{"formula": "ordered AgGa0.5Al0.5O2", "sg": "P-3m1, trigonal", "case": "Ga-on-Ag antisite (Ga_{Ag})", "xc": "r2SCAN with HSE06 band edges", "remark": "further charges may be stable", "0–0 transition energy for hole capture starting from charge state 0 [eV]": 1.24, "E_rel (h⁺ capture at q = 0) [eV]": 0.42, "mean phonon energy ħω for hole capture at q = 0 [meV]": 57, "lower bound on the electron–phonon coupling strength (Huang–Rhys S) for hole capture at defect charge 0": 7.4, "classical hole capture barrier (q = 0) [eV]": 0.39, "photoluminescence peak energy for radiative recombination of a valence-band hole with the defect in charge state 0 [eV]": 0.81}
{"formula": "BeZnSeTe", "sg": "Pmm2, orthorhombic", "xc": "WC", "calculated bandgap energy [eV]": 1.34}
{"formula": "Gd2Sn0.5Ru1.5O7", "sg": "Fd-3m", "case": "random alloy", "xc": "r2SCAN", "volume [Å3/atom]": 12.4}
{"formula": "Sc2Se", "sg": "P63/mmc", "xc": "r2SCAN", "ΔEf [eV per atom]": -1.16}
{"formula": "HfZrAu", "sg": "P4/mmm", "xc": "r2SCAN", "Hf 5d contribution to N(EF) in states per eV per Hf atom": 0.29, "Zr 4d contribution to N(EF) in states per eV per Zr atom": 0.35, "Au 5d contribution to N(EF) in states per eV per Au atom": 0.046}
{"formula": "MoO2Cl2·H2O", "sg": "Pmn21, orthorhombic", "xc": "r2SCAN+rVV10", "G [GPa]": 14.4, "elastic modulus [GPa]": 36.2, "Poisson ratio (ν)": 0.26, "crystal density [g/cm^3]": 3.00, "bulk modulus (K) [GPa]": 22.6, "AU": 0.91}
{"formula": "yttrium scandium hafnium phosphide YScHf2P4", "sg": "P2/m, monoclinic", "xc": "r2SCAN", "first-neighbor distance r(Hf–P) [Å]": 2.61, "first-neighbor distance r(Sc–P) [Å]": 2.69, "first-neighbor distance r(Y–P) [Å]": 2.74}
{"formula": "indium calcium germanide In2CaGe", "sg": "Fm-3m, cubic", "xc": "HSE06", "remark": "doubtful: the cell is unstable against strain in DFT", "elastic constant C11 [GPa]": 27.56, "elastic constant C12 [GPa]": 46.22, "elastic constant C44 [GPa]": 9.08}